Calculated properties

Calculations on GeSb4S7 (P-3m1) (start: HSE06) with GW (G0W0@HSE06) yield a theoretical energy gap of 0.74 eV. Calculations on Sm3AgSiS7 (P63) with HSE06 hybrid DFT (remark: 4f levels left out) yield a theoretical energy gap of 2.64 eV.